First-principles data

CaCo$_2$B$_6$ (calcium cobalt boride) (No. 71) | r²SCAN | E above hull 49 meV atom⁻¹ | cohesive energy 5.76 eV per atom | total DOS at the Fermi energy 0.20 per eV per atom | bare Sommerfeld coefficient 4.23 mJ/(mol K²) | calculated density 4.69 g/cc
Sc4Ru2RhSn (R-3m) | r²SCAN | E above hull 40 meV atom⁻¹ | cohesive energy 5.40 eV per atom | total DOS at the Fermi energy 0.31 per eV per atom | bare Sommerfeld coefficient 5.76 mJ/(mol K²) | calculated density 7.09 g/cc | E$_{form}$ (SOC) -0.727 eV per atom
MgNi6Ga6 (Immm) | r²SCAN | E above hull 37 meV atom⁻¹ | cohesive energy 3.95 eV per atom | total DOS at the Fermi energy 0.47 per eV per atom | bare Sommerfeld coefficient 14.4 mJ/(mol K²) | calculated density 7.78 g/cc
Ba2Au3ZnGe4 (P-4m2) | r²SCAN | E above hull 20 meV atom⁻¹ | cohesive energy 3.65 eV per atom | total DOS at the Fermi energy 0.38 per eV per atom | bare Sommerfeld coefficient 8.9 mJ/(mol K²) | calculated density 9.02 g/cc | E$_{form}$ (SOC) -0.528 eV per atom
RhPd2Zn3Ga3 (P-62m) | r²SCAN | E above hull 88 meV atom⁻¹ | cohesive energy 3.37 eV per atom | total DOS at the Fermi energy 0.44 per eV per atom | bare Sommerfeld coefficient 9.27 mJ/(mol K²) | calculated density 9.07 g/cc
Pt$_2$AgGe$_4$ (platinum silver germanide) (No. 12) | r²SCAN | E above hull 105 meV atom⁻¹ | cohesive energy 4.44 eV per atom | total DOS at the Fermi energy 0.33 per eV per atom | bare Sommerfeld coefficient 5.46 mJ/(mol K²) | calculated density 10.06 g/cc | E$_{form}$ (SOC) -0.179 eV per atom
NbPd6Au2 (P42/mnm) | r²SCAN | E above hull 19 meV atom⁻¹ | cohesive energy 4.49 eV per atom | total DOS at the Fermi energy 0.44 per eV per atom | bare Sommerfeld coefficient 9.36 mJ/(mol K²) | calculated density 13.28 g/cc | E$_{form}$ (SOC) -0.289 eV per atom
intermetallic MnPtCu$_2$ (No. 119) | r²SCAN | E above hull 44 meV atom⁻¹ | cohesive energy 4.51 eV per atom | total DOS at the Fermi energy 0.24 per eV per atom | bare Sommerfeld coefficient 2.28 mJ/(mol K²) | calculated density 11.88 g/cc | E$_{form}$ (SOC) -0.324 eV per atom
ordered Ba$_2$Mg$_{0.5}$Zn$_{0.5}$ (No. 123) | r²SCAN | E above hull 9 meV atom⁻¹ | cohesive energy 1.98 eV per atom | total DOS at the Fermi energy 0.95 per eV per atom | bare Sommerfeld coefficient 6.69 mJ/(mol K²) | calculated density 3.75 g/cc
VMo$_2$O$_6$ (vanadium molybdenum oxide) (No. 136) | r²SCAN | E above hull 29 meV atom⁻¹ | cohesive energy 5.93 eV per atom | total DOS at the Fermi energy 0.31 per eV per atom | bare Sommerfeld coefficient 6.57 mJ/(mol K²) | calculated density 5.89 g/cc
Ca2Cu (Pnma) | r²SCAN | E above hull 70 meV atom⁻¹ | cohesive energy 2.70 eV per atom | total DOS at the Fermi energy 0.71 per eV per atom | bare Sommerfeld coefficient 4.98 mJ/(mol K²) | calculated density 2.82 g/cc
Tl$_3$Cr$_2$ZrSe$_6$ (thallium chromium zirconium selenide) (No. 12) | r²SCAN+rVV10 | E above hull 18 meV atom⁻¹ | cohesive energy 3.93 eV per atom | total DOS at the Fermi energy 0.20 per eV per atom | bare Sommerfeld coefficient 5.6 mJ/(mol K²) | calculated density 7.30 g/cc | E$_{form}$ (SOC) -0.840 eV per atom